formula; symmetry; functional; magnetic moment [μB per formula unit]
orthorhombic cadmium beryllium telluride CdBeTe2; Pmc21; r²SCAN+rVV10; 0.00